formula & symmetry & functional & result \\
\hline
KNaPt5Cu2 & R-3m & r2SCAN & conventional cell volume (hexagonal axes) 939.1 Å³; number of atoms in the cell 54 \\
LiCaBi & F$\bar{4}$3m & r2SCAN & unit cell volume (Z = 4) 376.6 Å³ \\
Hf$_3$SnO$_8$ & C222 & PET-OMat-S (machine-learned potential) & unit cell volume 340.8 Å³; number of formula units Z 2; volume per atom 14.20 Å³ \\
Hf2NiGa3 & Cm & r2SCAN & volume of the unit cell 193.4 Å³; number of formula units Z 2 \\
ZrTaC2 & Pmm2 & PBE & volume of the unit cell 50.31 Å³; number of formula units Z 1 \\
La$_2$Ti$_2$O$_7$ pyrochlore & - & r2SCAN & unit-cell volume (88 atoms) 1133 Å³ \\
tetragonal RbO$_2$ & I4/mmm & r2SCAN & unit cell volume (Z = 2) 121.0 Å³ \\
Sr$_4$V$_3$O$_9$ & Immm & PBE & volume of the unit cell 420.5 Å³; number of formula units Z 2; volume per atom 13.14 Å³ \\
Nd$_2$WO$_6$ & P2$_1$2$_1$2$_1$ & r2SCAN & unit-cell volume (Z = 4) 512.6 Å³ \\
Fe$_4$Pd$_5$ & I4/mmm & MEAM (force field) & cell volume V 247.0 Å³; number of formula units Z 2; volume per atom 13.72 Å³ \\
MgPt3Ga3 & R-3 & PBEsol & volume of the conventional unit cell (hexagonal axes) 675.0 Å³; number of atoms in the cell 42; volume per atom 16.07 Å³ \\
MoNi3 & Pmmn & PET-OMat-S (machine-learned potential) & unit cell volume 94.43 Å³; number of formula units Z 2 \\
ferroelectric orthorhombic HfO$_2$ & - & LAK & cell volume V (12 atoms) 135.1 Å³; volume per atom 11.26 Å³ \\
MgTi$_3$Se$_6$ & P2$_1$/m & r2SCAN+rVV10 & unit-cell volume 425.8 Å³; number of atoms in the cell 20 \\
TaNbAsP & Imm2 & PBEsol & unit-cell volume 130.6 Å³; number of formula units Z 2 \\
CrO$_3$ & Ama2 & PET-OMat-S+D3(BJ) (machine-learned potential) & volume of the conventional unit cell (16 atoms) 234.1 Å³ \\